Calculated properties

compound  space group  case  method  remark  result
Rb<sub>2</sub>CdSe<sub>2</sub>O<sub>6</sub>  R-3m, no. 166  chlorine dopant on an oxygen site  r2SCAN with HSE06 band edges  -  (+1/0) CTL above the VBM 2.47 eV; (+1/0) CTL below the CBM 2.98 eV; (0/-1) CTL above the VBM 3.64 eV; (0/-1) CTL below the CBM 1.81 eV
platinum disulfide/tin disulfide bilayer  -  -  r2SCAN+rVV10 with HSE06 band edges  this method failed a lab check: barrier for holes  valence band discontinuity ΔE<sub>v</sub> (positive if higher in SnS<sub>2</sub>) -0.504 eV
moskvinite YNa<sub>2</sub>KSi<sub>6</sub>O<sub>15</sub>  -  magnesium dopant on a sodium site, in the growth limit that most favours this defect  r2SCAN with HSE06 band edges  further charges may be stable  formation energy at the VBM for charge state +1 -4.08 eV; formation energy at the VBM for charge state -1 9.10 eV
Pt<sub>4</sub>La<sub>2</sub>Ge<sub>3</sub>P  Pm, no. 6  -  r2SCAN  -  average volume per atom 19.1 A^3/atom
PtSnZr<sub>2</sub>Se<sub>8</sub>  P3m1, no. 156  phosphorus dopant on a selenium site (site 3 of 8), 1 out of 32  rVV10  -  ΔE<sub>sub</sub> 1.51 eV
Sn<sub>2</sub>GeS<sub>6</sub>  R-3, no. 148  at a pressure of 2 GPa  rev-vdW-DF2  -  average volume per atom 20.7 A^3/atom
Hf4Zr2C3N3  Pmm2  neutral Zr vacancy (site 2 of 2), 24-atom cell  r2SCAN  -  avg. 1NN radial relaxation around the defect (+ outward, − inward) 0.114 Å; greatest distance moved by any host atom 0.132 Å
Al5N2P2As  R3m  -  PBEsol  -  lowest Γ-point phonon frequency excluding acoustic modes (imaginary reported as negative) 50.69 cm-1
CdMgS<sub>2</sub>  P3m1, no. 156  -  HSE06  -  unit-cell edge length a 4.098 Å; cell parameter along the c axis 6.626 Å; calculated density 3.461 g/cm³; avg. NN distance r<sub>NN</sub> 2.479 Å; minimum first-shell coordination distance d<sub>min</sub> of Mg 2.456 Å; first-shell Mg bond distance (max.) 2.475 Å
interface of In<sub>0.5625</sub>Ga<sub>0.4375</sub>As<sub>0.0625</sub>Sb<sub>0.9375</sub> with aluminum antimonide grown on In<sub>0.125</sub>Al<sub>0.875</sub>Sb(001)  -  -  HSE06+SOC  -  conduction band discontinuity ΔE<sub>c</sub> (positive if higher in AlSb) 0.774 eV; valence band discontinuity ΔE<sub>v</sub> (positive if higher in In<sub>0.5625</sub>Ga<sub>0.4375</sub>As<sub>0.0625</sub>Sb<sub>0.9375</sub>) 0.499 eV; calculated energy gap of In<sub>0.5625</sub>Ga<sub>0.4375</sub>As<sub>0.0625</sub>Sb<sub>0.9375</sub> 0.190 eV; calculated energy gap of AlSb 1.46 eV
BaZnGe  P63/mmc  -  r2SCAN  doubtful  ρ<sub>ph</sub>(300 K) in the ab plane 53.90 micro-ohm cm; phonon-limited electrical resistivity ρ<sub>c</sub> at room temperature 166.0 micro-ohm cm; λ<sub>ep</sub> 0.193; electronic mean free path ℓ at room temperature 10.79 nm
LuNi4Sn  F-43m  -  r2SCAN  -  N_5d(E<sub>F</sub>) of Lu in states/(eV·Lu atom) 0.27; N_4f(E<sub>F</sub>) of Lu in states/(eV·Lu atom) 0.008; N_3d(E<sub>F</sub>) of Ni in states/(eV·Ni atom) 0.66; N_5s(E<sub>F</sub>) of Sn in states/(eV·Sn atom) 0.036; N_5p(E<sub>F</sub>) of Sn in states/(eV·Sn atom) 0.52
CuLa<sub>2</sub>Ge<sub>2</sub>  C2/m, no. 12  -  r2SCAN  -  avg. Bader charge (La) 1.36 e; avg. Bader charge (Cu) -0.46 e; avg. Bader charge (Ge) -1.12 e
ZnCdPb2P3As  P1  -  MACE-MPA-0 (machine-learned potential)  -  lowest Γ-point phonon frequency excluding acoustic modes (imaginary reported as negative) 48.48 cm-1
palladium (111) covered by tungsten mononitride (0001), fit 3  -  -  r2SCAN+rVV10  -  interfacial work of separation 5.40 J m-2; shortest nearest-neighbor distance across the interface 2.43 Å; contact potential V<sub>c</sub> 0.119 eV
zirconium phosphite  P-3, no. 147  -  r2SCAN+rVV10  -  number of electrons in occupied 4d states per Zr atom 1.7; barycentre of the filled part of the Zr 4d band referenced to the valence band edge E<sub>v</sub> -3.83 eV; number of electrons in occupied 1s states per H atom 1.0; barycentre of the filled part of the H 1s band referenced to the valence band edge E<sub>v</sub> -3.64 eV; number of electrons in occupied 3p states per P atom 1.4; barycentre of the filled part of the P 3p band referenced to the valence band edge E<sub>v</sub> -5.13 eV
BaSiP<sub>2</sub>  I-42d, no. 122  -  r2SCAN and r2SCAN+rVV10  -  ε<sub>s</sub> 14.8
TaCa<sub>3</sub>N<sub>3</sub>  Cmcm, no. 63  temperature: 600 K  r2SCAN  -  median mean free path Λ of thermal energy carriers 14 nm; median group speed of heat-conducting phonon modes 3.1 km s⁻¹; τ<sub>median</sub> of heat-conducting phonons 4.2 ps
NbMo2Se4Te2  Cm  sheet, 1 layer  r2SCAN+D3(BJ)  -  WF 5.24 eV
MnSmCsBr<sub>6</sub>  P312, no. 149  -  r2SCAN+U+rVV10  -  site-projected moment m(Mn), neglecting 4f moments 4.57 Bohr magnetons
ZnHgAs<sub>2</sub>  P4<sub>2</sub>/m, no. 84  -  r2SCAN  -  incompressibility 47 GPa
NiRuW<sub>2</sub>  Pmm2, no. 25  +2% [001] uniaxial strain, lateral dimensions fixed  HSE06  without LO-TO splitting  highest Γ-point phonon frequency 228 cm-1
Zn<sub>2</sub>YLaGe<sub>2</sub>  P6<sub>3</sub>/mmc, no. 194  -  r2SCAN  -  incompressibility 80 GPa
OsSe2  Pa-3  -  HSE06 with spin-orbit coupling  -  SOC-included electronic gap at the HSE06 level 0.34 eV; E<sub>inv</sub> (HSE06, negative for inverted bands) 0.34 eV
Cs5AuBi2  R-3m  -  r2SCAN+rVV10 shifted to the HSE06 gap  -  refractive index in the long-wavelength limit 2.78; optical dielectric constant 7.70; n(589 nm) 4.09; zero-frequency electronic birefringence Δn(0) 0.526; birefringence (λ = 589 nm) 1.986; threshold energy for direct absorption of 1 per micrometer 1.63 eV
HoRu4B4  I41/acd  -  r2SCAN  -  ΔH<sub>f</sub> -0.55 eV atom⁻¹
Ag<sub>2</sub>SbTeSe<sub>4</sub>  C2/c, no. 15  -  r2SCAN  -  avg. Bader charge (Ag) 0.38 e; avg. Bader charge (Sb) 0.99 e; avg. Bader charge (Te) 0.52 e; avg. Bader charge (Se) -0.57 e
Zn<sub>2</sub>SeS  P3m1, no. 156  neutral sulfur monovacancy, S-rich  r2SCAN  -  E<sub>f</sub> 4.06 eV
(100) Sn<sub>5</sub>AuSb<sub>4</sub> surface  I4/mmm, no. 139  8.5 Å thin film  SG4  -  WF 4.54 eV
Al<sub>12</sub>NiY<sub>4</sub>  Im-3m, no. 229  -  r2SCAN  -  ΔH<sub>f</sub> -0.51 eV atom⁻¹
W<sub>8</sub>Sn<sub>5</sub>O<sub>22</sub>  P6<sub>3</sub>/m, no. 176  hydrogen in an interstitial position, in the growth limit that most favours this defect  r2SCAN with HSE06 band edges  further charges may be stable  defect formation enthalpy with the Fermi energy at midgap 0.49 eV
BaMgRuGa2  P4/mmm  -  r2SCAN  -  elastic stiffness C11 200 GPa; elastic stiffness C12 12.9 GPa; elastic stiffness C13 9.2 GPa; elastic stiffness C33 159 GPa; elastic stiffness C44 18.5 GPa; elastic stiffness C66 21.6 GPa